Computed values

ZrTi2NiPd3As4 (Pm)
functional: DFT-r2SCAN
energy above hull: 13 meV/atom
cohesive energy: 4.76 eV/atom
states at Fermi level: 0.14 per eV per atom
unenhanced Sommerfeld coefficient: 3.5 mJ/(mol K²)
density: 7.84 g/cm³

La2Au3Sb (Pmm2)
functional: r2SCAN+rVV10, quasi-harmonic to first order, at constant pressure, with the electrons' part, if any
heat capacity at constant pressure at 300 K by r2SCAN: 151.8 J/(mol K)

SrLa2Mn6Ge6 (I4/mmm)
functional: r2SCAN, harmonic, at constant volume
harmonic heat capacity at 298 K by r2SCAN: 356 J/(mol K)

amorphous Sb45Ge6Se49
functional: r2SCAN+rVV10
remark: a learned potential made the glass
vibrational entropy at 300 K: 5.41 k_B per atom
zero-point energy: 21.9 meV/atom

(100)-oriented Ti4Nb4Ir surface (I4/mmm), 9.6 Å thin film
functional: PBEsol+DMFT
electronic heat capacity coefficient γ: 31.221 mJ/(mol K²)

Co5NiSe8 (F-43m)
functional: PBEsol+DMFT
electronic heat capacity coefficient γ: 32.93 mJ/(mol K²)

Mg2Mn3TiS8 (C2/m)
functional: DFT-r2SCAN
energy above hull: 62 meV/atom
cohesive energy: 4.18 eV/atom
states at Fermi level: 0.22 per eV per atom
unenhanced Sommerfeld coefficient: 7.3 mJ/(mol K²)
density: 3.12 g/cm³

WSb2O6 (P2_1)
functional: DFT-r2SCAN
isochoric heat capacity (50 K): 36.0 J/(mol K)
isochoric heat capacity (100 K): 81.9 J/(mol K)
isochoric heat capacity (200 K): 141.3 J/(mol K)
isochoric heat capacity (298 K): 172.8 J/(mol K)
isochoric heat capacity (600 K): 207.9 J/(mol K)
isochoric heat capacity (1000 K): 217.8 J/(mol K)

LaPd4Al6 (P-6m2)
functional: DFT-r2SCAN
energy above hull: 29 meV/atom
cohesive energy: 4.63 eV/atom
states at Fermi level: 0.38 per eV per atom
unenhanced Sommerfeld coefficient: 9.8 mJ/(mol K²)
density: 6.42 g/cm³

SrPdSn2 (Cmcm)
functional: DFT-r2SCAN
energy above hull: 0.0 meV/atom
cohesive energy: 3.82 eV/atom
states at Fermi level: 0.39 per eV per atom
unenhanced Sommerfeld coefficient: 3.68 mJ/(mol K²)
density: 6.81 g/cm³
formation energy with spin-orbit coupling: -0.715 eV/atom

Ag3SnTe4 (I-42m)
functional: r2SCAN+rVV10
energy above hull: 45 meV/atom
cohesive energy: 2.96 eV/atom
states at Fermi level: 0.52 per eV per atom
unenhanced Sommerfeld coefficient: 9.84 mJ/(mol K²)
density: 6.16 g/cm³
formation energy with spin-orbit coupling: -0.090 eV/atom

Ga2TiO5 (C2/c)
functional: DFT-r2SCAN
vibrational entropy (50 K): 7.2 J/(mol K)
vibrational entropy (100 K): 30.4 J/(mol K)
vibrational entropy (200 K): 88.0 J/(mol K)
vibrational entropy (298 K): 140.8 J/(mol K)
vibrational entropy (600 K): 259.2 J/(mol K)
vibrational entropy (1000 K): 356.0 J/(mol K)